Computed values

TlSr3RhO6 (R-3c) by r²SCAN -> electron effective mass m* 0.60 m_0
tetragonal BaSrOTe (P4/nmm) by r²SCAN+rVV10 -> electron effective mass m* 0.37 m_0
CAl4Cl6O (R3m) by r²SCAN+D3(BJ) -> electron effective mass m* 1.48 m_0
monoclinic NdSmBr5 (P2_1/m) by r²SCAN+rVV10 -> electron effective mass m* 1.90 m_0
alpha-rhombohedral elemental boron, +1.6% uniaxial strain along [11-20], other dimensions held by r²SCAN -> electron effective mass m* 0.63 m_0; vs measured: unstrained B (β-rhombohedral, R-3m): electron mass = 4.5 m_e
rhombohedral Na4Pt3O8 (R-3m) by r²SCAN -> electron effective mass m* 1.40 m_0
Sr3Lu2O5Te (P4/mmm) by GGA-PBEsol -> electron effective mass m* 0.34 m_0
wurtz-stannite Li2CdSiS4 by r²SCAN -> electron effective mass m* 0.32 m_0
rhombohedral BSiAsN4 (R3) by HSE -> electron effective mass m* 0.95 m_0
rhombohedral Sr3Bi2O8 (R-3m) by MS-B86bl -> electron effective mass m* 0.32 m_0
Cs2TlTiOF5 (I4mm) by r²SCAN -> electron effective mass m* 47.00 m_0
C26H20N2O4S4 (P-1) by r²SCAN+rVV10 -> electron effective mass m* 3.60 m_0